Calculated properties

Sr₂CaSnO (P4/mmm)
functional: B1WC
cell volume V (Z = 1): 124.9 Å³

CuInI₂ (I4̄2d)
functional: HSE06+D3
unit cell volume: 497.1 Å³
number of atoms in the cell: 16

Mg₃Rh₂In₇ (C2/c)
functional: DFT-r2SCAN
unit cell volume: 1060 Å³
number of atoms in the cell: 48

SrMg₅Ga₂ (Immm)
functional: PET-OMAD-S (machine-learned potential)
volume of the conventional unit cell (16 atoms): 377.8 Å³

Cd₃CrTe₄ (I4̄2m)
functional: DFT-r2SCAN
conventional cell volume (Z = 2): 545.0 Å³

RaSm2Mn2O7 (I4/mmm)
functional: r2SCAN+U
unit cell volume: 314.6 Å³
number of formula units Z: 2

K₄Au₄Se₇S (Imm2)
functional: DFT-PBEsol
cell volume: 855.9 Å³
number of formula units Z: 2

BaCaMg₄Au₆ (I4/mmm)
functional: mBEEF
cell volume: 488.2 Å³
number of formula units Z: 2

TiSiC₂ (P6₃mc)
functional: TPSS
volume of the unit cell: 94.15 Å³
number of formula units Z: 2

ZnMnSnO₄ (P4₁22)
functional: r2SCAN+U
unit cell volume: 335.7 Å³
number of atoms in the cell: 28

BaSb2O6 (C2/m)
functional: r2SCAN+D3(BJ)
cell volume V (18 atoms): 287.1 Å³

K₃SeO₄H (P4̄3m)
functional: DFT (LDA)
volume of the conventional unit cell: 161.6 Å³
number of formula units Z: 1

(CH₃Cl)₂(Cl₂) (P2₁/c)
functional: rev-vdW-DF2
conventional cell volume (Z = 2): 373.4 Å³
volume per atom: 15.56 Å³

Al5Sb3As2 (C2)
functional: MACE-MPA-0+D3(BJ) (machine-learned potential)
cell volume: 521.7 Å³
number of formula units Z: 2

GeSi₃C₄ (Cm)
functional: GFN1-xTB (tight binding)
unit cell volume (16 atoms): 184.0 Å³

ErNdNiP2 (P63mc)
functional: DFT-PBE
unit-cell volume: 198.0 Å³
number of formula units Z: 2

Rh3As2 (P-3m1)
functional: rMS-RPBEl
conventional cell volume: 77.30 Å³
number of atoms in the cell: 5
volume per atom: 15.46 Å³

ZnNpF₆·3H₂O (C2/c)
functional: DFT-r2SCAN
volume of the conventional unit cell (68 atoms): 661.6 Å³

AsI₃ (R3̄)
functional: BLYP
remark: it relaxed far from the starting structure
volume of the conventional unit cell (hexagonal axes, Z = 6): 4552 Å³

Ag2Cu2InSn (I4mm)
functional: vdW-DF2
volume of the unit cell (12 atoms): 259.8 Å³
volume per atom: 21.65 Å³

LuGaO₃ (Imma)
functional: DFT-PBEsol
conventional cell volume: 217.3 Å³
number of atoms in the cell: 20

In₄NAs₃ (Pmm2)
functional: DFT-HSE06
unit cell volume: 196.6 Å³
number of formula units Z: 1
volume per atom: 24.57 Å³

ThPt2In (P63/mmc)
functional: DFT-r2SCAN
cell volume (Z = 2): 172.2 Å³

La₆InAgZn₄ (I4/mmm)
functional: MACE-MPA-0 (machine-learned potential)
unit-cell volume (24 atoms): 664.1 Å³
volume per atom: 27.67 Å³